Simulation summary

| crystal | symmetry | functional | remark | result |
|---|---|---|---|---|
| Sn4(C2O4)(PO4)2 | P21/c | r2SCAN | - | heat of formation -1.73 eV per atom |
| non-crystalline indium tungsten aluminum silicon oxide (In0.56W0.17Al0.15Si0.12O1.815) | - | r²SCAN+rVV10 | a learned potential made the glass | density 5.86 g/cm3 |